First-principles data

Within r²SCAN, HfPd$_2$ (space group Cmcm, #63) is found to have an average interband contribution to Im(ε) in the 800–2500 nm range of 23.

Within r²SCAN, FeGaHf$_2$ (space group P4/mmm, #123) is found to have an average interband contribution to Im(ε) in the 800–2500 nm range of 31.

BiMg$_3$Pt (space group P2$_1$/m, #11) was studied in r²SCAN, where its average interband contribution to Im(ε) in the 800–2500 nm range equals 18.

AgPdPtSc (space group Pmmm, #47) was studied in r²SCAN, where its average interband contribution to Im(ε) in the 800–2500 nm range equals 26.

Within r²SCAN, Al$_2$NiPt$_2$ZnZr$_3$ (space group Amm2, #38) is found to have an average interband contribution to Im(ε) in the 800–2500 nm range of 30.

Within r²SCAN, Ti$_2$VZn (space group P4/mmm, #123) is found to have an average interband contribution to Im(ε) in the 800–2500 nm range of 34.

K3Au5Tl (space group Imma) was studied in r²SCAN, where its average interband contribution to Im(ε) in the 800–2500 nm range equals 23.

Within r²SCAN, Pd8Au2In (space group C2/m) is found to have an average interband contribution to Im(ε) in the 800–2500 nm range of 50.

Within r²SCAN, Ge$_2$Pd$_7$Y$_3$ (space group I4/mmm, #139) is found to have an average interband contribution to Im(ε) in the 800–2500 nm range of 25.

Within r²SCAN, CuRhSi (space group P4/nmm, #129) is found to have an average interband contribution to Im(ε) in the 800–2500 nm range of 16.

B$_4$Fe$_5$Zr$_2$ (space group Fmmm, #69) was studied in r²SCAN, where its average interband contribution to Im(ε) in the 800–2500 nm range equals 34.

Fr2TlAuCl6 (space group Fm-3m) was studied in r2SCAN+rVV10, where its average interband contribution to Im(ε) in the 800–2500 nm range equals 8.1.

Au$_5$GaSr (space group I$\bar{4}$m2, #119) was studied in r²SCAN, where its average interband contribution to Im(ε) in the 800–2500 nm range equals 47.

Within r²SCAN, BNb$_4$Te$_5$ (space group C2/m, #12) is found to have an average interband contribution to Im(ε) in the 800–2500 nm range of 21.

Ti2MoAl2 (space group C2/m) was studied in r²SCAN, where its average interband contribution to Im(ε) in the 800–2500 nm range equals 50.

Within r²SCAN, Ge$_4$La$_2$Ni$_3$Sc (space group P$\bar{4}$m2, #115) is found to have an average interband contribution to Im(ε) in the 800–2500 nm range of 25.

Within r²SCAN, Au$_2$Pd$_3$Sn (space group Cmmm, #65) is found to have an average interband contribution to Im(ε) in the 800–2500 nm range of 31.

Within r²SCAN, Pd2Cu5Al (space group Pbam) is found to have an average interband contribution to Im(ε) in the 800–2500 nm range of 56.